Task: estimate the DFT (PBEsol) result for rock-salt RbBr (Fm-3m).
Answer: mean linear thermal expansivity at 300 K 38.42 ppm/K, heat-capacity-weighted average of the mode Grüneisen parameters at 300 K 1.567, C$_P$(T = 300 K) 52.08 J/(mol K) and entropy at 298.15 K 108.18 J/(mol K)
Measurements on it find a linear thermal expansion coefficient of 37.5 10⁻⁶/K (rocksalt, 293 K), a Grüneisen parameter of 1.42 (NaCl structure, from thermal data), a heat capacity of 53 J/(mol K) (298 K) and a standard entropy of 108 J/(mol K) (cubic, 298 K).

Q: What does PET-OMAD-S (machine-learned potential) give for δ-WN (P-6m2)?
A: The lowest zone-center optical phonon frequency (negative if imaginary) is 464.6 1/cm, the mean linear thermal expansivity at 300 K is 6.267 ppm/K, the CTE perpendicular to c at 300 K is 10.31 ppm/K, the linear thermal expansivity along c at 300 K is -1.812 ppm/K, the heat-capacity-weighted average of the mode Grüneisen parameters at 300 K is 2.009 and the C$_P$(T = 300 K) is 41.46 J/(mol K).

Q: What does a learned potential, quasi-harmonic to first order, at constant pressure, on a structure that the potential relaxed and DFT didn't give for BaAu$_4$Ge$_{12}$ (Im$\bar{3}$, No. 204)?
A: The constant-pressure heat capacity at 300 K from a machine-learning potential is 410 J/(mol K).

Task: estimate the PBEsol, quasi-harmonic to first order, at constant pressure result for wurtzite beryllia (BeO).
Answer: PBEsol specific heat at constant pressure at 300 K 26.4 J/(mol K)
Measurements on BeO (P63mc) find a heat capacity of 26.2 J/(mol K) (ceramic, 99.5% purity).

Task: estimate the PBEsol, harmonic result for lithium zirconium nitride (Li$_2$ZrN$_2$) (P$\bar{3}$m1, No. 164).
Answer: ratio of upper to lower edge frequency of the lowest phonon band gap (PBEsol, 1 if no gap) 1, PBEsol zero-point energy 77.1 meV per atom and harmonic lattice entropy at 298 K from PBEsol phonons 70.5 J/(mol K)

Task: estimate the a learned potential, harmonic, on a structure that the potential relaxed and DFT didn't result for Li3Al3B4O12 (I-43d) (element: Li).
Answer: MLIP ratio of the top to the bottom of the first phonon gap (1 if gapless) 1.02, MLIP zero-point energy E$_{ZPE}$ 106.8 meV per atom, MLIP vibrational entropy S$_{vib}$ at 298 K 301 J/(mol K), Li phonon band center (MLIP) 347 1/cm and rms displacement of Li along one axis at 298 K from a machine-learned potential 0.125 Å

Q: What does PET-MAD, harmonic (on a structure that the potential relaxed and DFT didn't) give for ZrBeSi (P$\bar{6}$m2, No. 187)?
A: The MLIP ratio of the top to the bottom of the first phonon gap (1 if gapless) is 1.18, the MLIP zero-point energy E$_{ZPE}$ is 64.7 meV per atom, the MLIP vibrational entropy S$_{vib}$ at 298 K is 58.5 J/(mol K) and the constant-volume heat capacity C$_V$ at 298 K (MLIP, harmonic approximation) is 58.2 J/(mol K).

Task: estimate the PBEsol, quasi-harmonic to first order, at constant pressure, with the electrons' part, if any result for Lu2Ni2Zn15 (R-3m).
Answer: PBEsol specific heat at constant pressure at 300 K 475 J/(mol K)

Task: estimate the DFT (PBEsol) result for gold (Au).
Answer: mean linear thermal expansivity at 300 K 14.60 ppm/K, heat-capacity-weighted average of the mode Grüneisen parameters at 300 K 3.193, C$_P$(T = 300 K) 25.75 J/(mol K) and entropy at 298.15 K 48.09 J/(mol K)
Experimentally, Au (Fm-3m) has a linear thermal expansion coefficient of 14 10⁻⁶/K (bonding wire), a Grüneisen parameter of 2.97, a heat capacity of 25.4 J/(mol K) (293 K) and a standard entropy of 47.4 J/(mol K) (fcc, 298.15 K).

Q: What does a learned potential, harmonic, on a structure that the potential relaxed and DFT didn't give for lithium tetrafluoroaluminate (LiAlF$_4$) (P2$_1$/c, No. 14)?
A: The MLIP ratio of the top to the bottom of the first phonon gap (1 if gapless) is 1, the MLIP zero-point energy E$_{ZPE}$ is 68.9 meV per atom and the MLIP vibrational entropy S$_{vib}$ at 298 K is 101.4 J/(mol K).

Task: estimate the r2SCAN, harmonic, at constant volume result for beta-boron trioxide (B2O3) (Cmc2$_1$, No. 36).
Answer: harmonic phonon specific heat C$_{ph}$ at 298 K using the r2SCAN functional 55.5 J/(mol K)
In the lab, B2O3 (phase not stated) shows a heat capacity of 62.93 J/(mol K) (298 K).

Q: What does DFT-LDA give for L12 Pt3Pb (Pm-3m)?
A: The lowest zone-center optical phonon frequency (negative if imaginary) is 86.22 1/cm, the mean linear thermal expansivity at 300 K is 11.73 ppm/K, the heat-capacity-weighted average of the mode Grüneisen parameters at 300 K is 3.168, the C$_P$(T = 300 K) is 101.80 J/(mol K) and the entropy at 298.15 K is 184.52 J/(mol K).

Task: estimate the a learned potential, harmonic, at constant volume, on a structure that the potential relaxed and DFT didn't result for Mn$_2$BeB$_2$ (P4/mbm, No. 127).
Answer: constant-volume heat capacity C$_V$ at 298 K (MLIP, harmonic approximation) 81.5 J/(mol K)

Q: What does DFT (PBEsol) give for GeC$_7$ (P$\bar{4}$3m, No. 215)?
A: The mean linear thermal expansivity at 300 K is 2.152 ppm/K, the heat-capacity-weighted average of the mode Grüneisen parameters at 300 K is 0.903, the C$_P$(T = 300 K) is 82.08 J/(mol K) and the entropy at 298.15 K is 44.976 J/(mol K).

Task: estimate the a learned potential, harmonic, at constant volume, on a structure that the potential relaxed and DFT didn't result for Ba$_2$InO$_2$N (Cmc2$_1$, No. 36).
Answer: constant-volume heat capacity C$_V$ at 298 K (MLIP, harmonic approximation) 130.8 J/(mol K)

Task: estimate the a learned potential, quasi-harmonic to first order, at constant pressure, on a structure that the potential relaxed and DFT didn't result for MgIr2Ga (Fm-3m).
Answer: constant-pressure heat capacity at 300 K from a machine-learning potential 93.2 J/(mol K)